DFT (PBEsol) run on tetragonal Al2 In1 P3 (space group I-4m2) finished: hole mass (harmonic mean over directions) = 0.288 m_e
DFT (r2SCAN) run on B3 zinc oxide, -1.2% uniaxial strain parallel to [110] finished: hole mass (harmonic mean over directions) = 0.501 m_e, energy relative to the unstrained cell = 0.609 meV/atom, uniaxial stress, positive in tension = -1.317 GPa [measured: unstrained ZnO (wurtzite, P63mc): hole mass = 0.59 m_e]